| formula | symmetry | method | result | experimental value |
|---|---|---|---|---|
| MoSi2-type Ti<sub>2</sub>Zn | #139 | DFT (r2SCAN) | highest phonon energy 37 meV | - |
| Cs<sub>2</sub>TlF<sub>5</sub> | #12 | DFT (r2SCAN) | volume 21 Å³/atom | - |
| ZrNi<sub>2</sub>Cu | #139 | DFT (r2SCAN) | lattice constant a 3.819 Å; lattice constant c 7.282 Å | - |
| MoOF | #12 | r2SCAN+U+rVV10 | elastic constant (C11) 80.6 GPa; elastic constant (C12) 62.3 GPa; elastic constant (C13) 63.0 GPa; elastic constant (C22) 290 GPa; elastic constant (C23) 38.7 GPa; elastic constant (C33) 166 GPa | - |
| FeO | #15 | r2SCAN+U | density 5.80 g/cm³; energy above competing phases 18 meV/atom | FeO (wüstite, NaCl type, Fm-3m): density = 5.7 g/cm³ (iron-deficient Fe1-xO) |
| C14H12Br2S3 | P21212 | r2SCAN+rVV10 shifted to the HSE06 gap | refractive index at long wavelengths 1.87; electronic permittivity 3.49; refractive index at 589 nm 1.92; birefringence at long wavelengths 0.192; birefringence at 589 nm 0.215; Abbe number 23 | - |
| GdCuO<sub>3</sub> | #167 | DFT (r2SCAN) | mean phonon frequency (Gd) 114 cm-1; mean phonon frequency (Cu) 281 cm-1; mean phonon frequency (O) 392 cm-1 | - |
| 1T'-WTe<sub>2</sub> | #11 | r2SCAN+rVV10 | plasma frequency 0.88 eV; rms Fermi velocity 2.45 ×10⁵ m/s; resistivity times mean free path 178 ×10⁻¹⁶ Ω m²; lowest plasma frequency 0.51 eV; highest plasma frequency 1.05 eV; resistivity times mean free path along best axis 133 ×10⁻¹⁶ Ω m² | - |